DFT results

PBEsol gives Ag in R-3m a volume of the conventional unit cell (hexagonal axes, 9 atoms) of 149.8 Å³.
PET-MAD-S 1.6 (machine-learned potential) gives Ru2CuAl3 in P3m1 a volume of the conventional unit cell of 83.42 Å³ and a number of atoms in the cell of 6.